crystal	space group	functional	remark	result
Y6AgTe3Se2	C2/m	r2SCAN+rVV10	-	energy of formation -1.52 eV per atom
Al3Sc(111) on Ta-ended Ta2AlC(0001) (211 MAX structure)	-	r2SCAN+rVV10	-	work of separation 3.99 J/m²; work of adhesion (at most twice the metal's surface energy) 3.00 J/m²; contact angle 0 degrees; spacing 2.36 Å
Li2CdTe2	P21/m	vdW-DF3-opt1	-	hole mass (harmonic mean over directions) 0.503 m_e
melt-quenched amorphous Nb2O5–La2O3 (57 mol% Nb2O5, 43 mol% La2O3)	-	r2SCAN+rVV10	a learned potential made the glass	density 5.29 g/cm³
La4GaAsSe2	P2/m	r2SCAN+rVV10	-	band centre from the Fermi level (filled shells, Ga 4p) -0.58 eV; electrons per atom (filled shells, As 4s) 1.5; band centre from the Fermi level (filled shells, As 4s) -10.24 eV; electrons per atom (filled shells, As 4p) 3.8; band centre from the Fermi level (filled shells, As 4p) -2.25 eV; electrons per atom (filled shells, Se 4p) 4.5
Ga5CrHf	P4/mmm	r²SCAN	-	plasma frequency 4.46 eV; rms Fermi velocity 6.20 ×10⁵ m/s; resistivity times mean free path 17.5 ×10⁻¹⁶ Ω m²; lowest plasma frequency 3.05 eV; highest plasma frequency 5.02 eV; resistivity times mean free path along best axis 14.7 ×10⁻¹⁶ Ω m²
Pt2MoTa	I4/mmm	r²SCAN	-	resistivity times mean free path along worst axis 11.1 ×10⁻¹⁶ Ω m²; spin polarisation of current -14 %
Ba3SrS4	Cmmm	r2SCAN+rVV10	-	rms displacement along one axis at 298 K (Ba) 0.096 Å; rms displacement along one axis at 298 K (Sr) 0.100 Å; rms displacement along one axis at 298 K (S) 0.102 Å